Computed values

DFT-r2SCAN gives P₄Pu₃U in Pm3̄m an energy above hull of 0.0 meV/atom, a cohesive energy of 5.07 eV/atom, a states at Fermi level of 0.82 per eV per atom, an unenhanced Sommerfeld coefficient of 15.44 mJ/(mol K²), a density of 9.69 g/cm³ and a formation energy with spin-orbit coupling of -1.491 eV/atom.